First-principles data

hexagonal LiZrTe2 (space group #194) / r²SCAN / V/N: 25.2 Å^3/atom
trigonal Zn2PBr (space group #156), free-standing 2D crystal, thickness 1 layer / SevenNet-l3i5+D3(BJ) (machine-learned potential) / cleaving energy: 0.28 J/m²